- hexagonal TaPtSi [P6̄2m]: r2SCAN mean net atomic charge of Ta from Bader analysis 1.35 e, mean net atomic charge of Pt from Bader analysis -1.66 e, mean net atomic charge of Si from Bader analysis 0.31 e
- triclinic Co₃F₈·2H₂O [P1̄]: r²SCAN+U hole effective mass m_h* at 5° from [100] 15 m0, hole effective mass at 20° from [011] 37 m0
- monoclinic AlGa₃TeSe₂S [Pm]: HSE06+D3(BJ) mean atomic volume 24.5 A^3/atom
- ScSeTe [P-1]: WC calculated lowest direct bandgap 0.670 eV
- tetragonal aurous bromide (AuBr) [P4₂/ncm], at T = 300 K: r²SCAN+rVV10 third-order anharmonic force in classically sampled thermal configurations as a percent of the harmonic force 27, 4ph percentage of the scattering rate of heat-carrying modes 27, percentage contribution of tunneling to thermal conductivity 11
- rhombohedral Na₃LiTl₄Br₈ [R3̄m]: r²SCAN+rVV10 calculated E_gap 2.76 eV
- monoclinic K₃MgCuBiO₆ [C2]: PBEsol softest optical mode frequency at q = 0 (negative if unstable) -91.33 cm^-1
- Zr₃₃.₃₃O₆₆.₆₇ glass, substitutional Ti impurity at the Zr site (Ti_Zr), mean across sites: HSE06 (remark: this method missed its lab check; a learned potential made the glass) vertical level position in the gap measured from E_V, charge change -2 to -1 3.72 eV, vertical charge transition level below the CBM, charge -2 to -1 1.46 eV